Simulation summary

| Compound | Space group | Functional | Valence-band separation E$_{v1}$ − E$_{v2}$ within the VBM spin channel [eV] |
|---|---|---|---|
| TlMnInI$_{4}$ | P2$_{1}$/m | r2SCAN+U+rVV10 | 0.19 |